Compound, Space group, Functional, Cr spin moment [μB], experiment
orthorhombic Cr7C3, -, SCAN, 0.61, -
CrSb2, Pnnm, SCAN, 2.98, "ordered moment 1.94 μB (marcasite/loellingite type, for Cr, 4 K, neutron diffraction)"